Simulation summary

crystal  symmetry  method  net magnetic moment [μB/formula unit]
Cu3OF5  P-1  r2SCAN  2.00